Calculated properties

YFeRuAsP (space group #5) by PBEsol+DMFT -> electronic heat capacity coefficient γ 7.860 mJ/(mol K²)
V7Ga2O6 (space group #12) by PBEsol+DMFT -> electronic heat capacity coefficient γ 27.91 mJ/(mol K²)
VFe2Pt2 (space group C2/m), -1% uniaxial strain along [010] by PBEsol+DMFT -> electronic heat capacity coefficient γ 51.45 mJ/(mol K²)
CoNiCu3 (space group #8) by PBEsol+DMFT -> electronic heat capacity coefficient γ 37.225 mJ/(mol K²)
CuAl2-type Ta2Ni by PBEsol+DMFT -> electronic heat capacity coefficient γ 7.959 mJ/(mol K²)
Fe3InSn2 (space group P6/mmm), at 16 GPa by PBEsol+DMFT -> electronic heat capacity coefficient γ 157.62 mJ/(mol K²)
PtPdNi4 (space group F-43m) by PBEsol+DMFT -> electronic heat capacity coefficient γ 134.34 mJ/(mol K²)
L12 TaCo3 (space group #221) by PBEsol+DMFT -> electronic heat capacity coefficient γ 11.252 mJ/(mol K²)
Nb2FeGa3 (space group #194) by PBEsol+DMFT -> electronic heat capacity coefficient γ 22.086 mJ/(mol K²)
V6GaN (space group #148) by PBEsol+DMFT -> electronic heat capacity coefficient γ 29.744 mJ/(mol K²)
HfVCS (space group #187), in the unit cell of HfNbCS by PBEsol+DMFT -> electronic heat capacity coefficient γ 8.100 mJ/(mol K²)
VTiCN (space group #109) by PBEsol+DMFT -> electronic heat capacity coefficient γ 6.136 mJ/(mol K²)